First-principles data

* IrBaLi2Cl8 (space group P-1, No. 2): r²SCAN+rVV10 shifted to the HSE06 gap real part of the refractive index for E ∥ a at 589 nm 0.91, n (λ = 589 nm, E at 27° to b) 1.82, principal refractive index at 589 nm (axis inclined 45° to c) 1.97
* Ba2ZnF8 (space group C2/m): r²SCAN shifted to the HSE06 gap refractive index for 589 nm light polarised parallel to the b-axis 1.67, principal refractive index at 589 nm (axis inclined 33° to c) 2.95, refractive index for 589 nm light polarised at an angle of 13° to the a-axis 4.68
* PdRb2I3F (space group Amm2, No. 38): r²SCAN+rVV10 shifted to the HSE06 gap real part of the refractive index for E ∥ a at 589 nm 1.80, refractive index for 589 nm light polarised parallel to the b-axis 2.61, refractive index n_c at 589 nm 2.23
* TiLaRbO4 (space group P4/nmm, No. 129): r²SCAN shifted to the HSE06 gap n_⊥c (λ = 589 nm) 2.03, refractive index n_c at 589 nm 2.09
* CoAgSe2 (space group R3m, No. 160): r²SCAN shifted to the HSE06 gap n_⊥c (λ = 589 nm) 4.60, refractive index n_c at 589 nm 3.34
* CsK5O2I2 (space group Cmmm): r²SCAN+rVV10 shifted to the HSE06 gap real part of the refractive index for E ∥ a at 589 nm 1.81, refractive index for 589 nm light polarised parallel to the b-axis 1.89, refractive index n_c at 589 nm 1.81
* C20H18N4O12S2 (space group P-1, No. 2): r²SCAN+rVV10 shifted to the HSE06 gap refractive index for 589 nm light polarised at an angle of 38° to the a-axis 1.70, principal refractive index at 589 nm (axis inclined 48° to c) 1.83, principal refractive index at 589 nm (axis inclined 42° to c) 1.99
* Pt4BiSr4O11 (space group P-1, No. 2): r²SCAN shifted to the HSE06 gap index of refraction at 589 nm almost perpendicular to the ab-plane 2.21, n (λ = 589 nm, E at 8° to b) 2.65, refractive index (589 nm, nearly ⊥ bc plane) 2.79
* CsGeICl2 (space group Cm): r²SCAN+rVV10 shifted to the HSE06 gap real part of the refractive index for E ∥ a at 589 nm 2.07, refractive index for 589 nm light polarised parallel to the b-axis 2.11, refractive index n_c at 589 nm 3.85
* Li2Cu3(SeO3)2(SeO4)2 (space group C2/c): r²SCAN shifted to the HSE06 gap principal refractive index at 589 nm (axis inclined 18° to c) 1.74, refractive index for 589 nm light polarised at an angle of 21° to the a-axis 1.89, refractive index for 589 nm light polarised parallel to the b-axis 1.90
* MoTeSe (space group R3m, No. 160): r²SCAN+rVV10 shifted to the HSE06 gap n_⊥c (λ = 589 nm) 5.55, refractive index n_c at 589 nm 3.84
* IrScBiO6 (space group P-31c, No. 163): r²SCAN shifted to the HSE06 gap n_⊥c (λ = 589 nm) 2.21, refractive index n_c at 589 nm 2.26
* MoSnF6 (space group P-1, No. 2): r²SCAN+U shifted to the HSE06 gap refractive index (589 nm, nearly ⊥ bc plane) 1.75, principal refractive index at 589 nm (axis inclined 46° to c) 1.79, n (λ = 589 nm, E at 44° to b) 1.92
* Rb2SrAs2O7 (space group C2/c): r²SCAN shifted to the HSE06 gap principal refractive index at 589 nm (axis inclined 3° to c) 1.64, refractive index (589 nm, nearly ⊥ bc plane) 1.66, refractive index for 589 nm light polarised parallel to the b-axis 1.67
* Ti6Ca2O11N2 (space group Cm, No. 8): r²SCAN shifted to the HSE06 gap refractive index for 589 nm light polarised at an angle of 12° to the a-axis 2.25, refractive index for 589 nm light polarised parallel to the b-axis 2.34, principal refractive index at 589 nm (axis inclined 22° to c) 2.45
* UCaK2Se4 (space group P2/m, No. 10): r²SCAN+rVV10 shifted to the HSE06 gap principal refractive index at 589 nm (axis inclined 39° to c) 2.11, refractive index for 589 nm light polarised at an angle of 21° to the a-axis 2.26, refractive index for 589 nm light polarised parallel to the b-axis 2.32
* Sn2InBiTe5 (space group Cmc2_1, No. 36): r²SCAN shifted to the HSE06 gap+SOC real part of the refractive index for E ∥ a at 589 nm 4.37, refractive index for 589 nm light polarised parallel to the b-axis 4.53, refractive index n_c at 589 nm 4.19
* Ni2Mn2Pt (space group P4/m, No. 83), 1 + 1 superlattice: r²SCAN (remark: doubtful: two programs disagree under PBEsol) optical constant n at 589 nm 3.038
* HoDyNa2Te4 (space group P2/m, No. 10): r²SCAN+rVV10 shifted to the HSE06 gap refractive index along c* at a wavelength of 589 nm 2.74, refractive index for 589 nm light polarised parallel to the b-axis 3.06, real part of the refractive index for E ∥ a at 589 nm 3.06
* SrAg2F4 (space group C2/m): r²SCAN shifted to the HSE06 gap refractive index n_c at 589 nm 1.58, refractive index for 589 nm light polarised parallel to the b-axis 1.60, refractive index along a* (λ = 589 nm) 1.65
* Ba2As2Te5 (space group P21): r²SCAN+rVV10 shifted to the HSE06 gap refractive index for 589 nm light polarised at an angle of 40° to the a-axis 3.34, principal refractive index at 589 nm (axis inclined 13° to c) 3.56, refractive index for 589 nm light polarised parallel to the b-axis 3.53
* NbLa3O4Se2F2 (space group Pnma, No. 62): r²SCAN shifted to the HSE06 gap real part of the refractive index for E ∥ a at 589 nm 2.42, refractive index for 589 nm light polarised parallel to the b-axis 2.40, refractive index n_c at 589 nm 2.35
* SmTb(PO4)2 (space group I-4m2): r²SCAN shifted to the HSE06 gap n_⊥c (λ = 589 nm) 1.73, refractive index n_c at 589 nm 1.80
* Rb3La2AcTe6 (space group C2/m): r²SCAN+rVV10 shifted to the HSE06 gap refractive index along c* at a wavelength of 589 nm 2.48, refractive index for 589 nm light polarised parallel to the b-axis 2.70, real part of the refractive index for E ∥ a at 589 nm 2.70
* MnZnCl6 (space group P-31m, No. 162): r²SCAN+U+rVV10 shifted to the HSE06 gap n_⊥c (λ = 589 nm) 2.36, refractive index n_c at 589 nm 2.43
* difluorobenzene (C6H4F2) (space group P2_1/c, No. 14): r²SCAN+rVV10 shifted to the HSE06 gap refractive index (589 nm, nearly ⊥ bc plane) 1.56, refractive index for 589 nm light polarised parallel to the b-axis 1.80, principal refractive index at 589 nm (axis inclined 7° to c) 1.88
* CrCoTlSe3 (space group P2_1/m, No. 11): r²SCAN shifted to the HSE06 gap refractive index for 589 nm light polarised at an angle of 7° to the a-axis 3.37, refractive index for 589 nm light polarised parallel to the b-axis 3.59, index of refraction at 589 nm almost perpendicular to the ab-plane 3.89
* Rb2ZnGeSe4 (space group I-42m): r²SCAN+rVV10 shifted to the HSE06 gap n_⊥c (λ = 589 nm) 2.31, refractive index n_c at 589 nm 2.56
* MgHg4S5 (space group I-4m2): r²SCAN+rVV10 shifted to the HSE06 gap n_⊥c (λ = 589 nm) 2.62, refractive index n_c at 589 nm 2.74
* K5U2O4F9 (space group C2/c): r²SCAN shifted to the HSE06 gap+SOC refractive index for 589 nm light polarised at an angle of 22° to the a-axis 1.52, principal refractive index at 589 nm (axis inclined 33° to c) 1.55, refractive index for 589 nm light polarised parallel to the b-axis 1.63; vs experiment: K5U2O4F9 (phase not stated): refractive index 1.491 (at 589 nm, middle principal value)
* CrYSr3O6 (space group R-3c, No. 167): r²SCAN+U shifted to the HSE06 gap n_⊥c (λ = 589 nm) 1.94, refractive index n_c at 589 nm 2.03
* K5SnAs3 (space group P21/c): r²SCAN+rVV10 shifted to the HSE06 gap refractive index for 589 nm light polarised parallel to the b-axis 2.79, index of refraction at 589 nm almost perpendicular to the ab-plane 3.28, refractive index for 589 nm light polarised at an angle of 3° to the a-axis 3.39